Computed values

* Zn2Si2PAs3 in C2, no. 5: r²SCAN volume of the conventional unit cell 332.5 Å³, number of formula units Z 2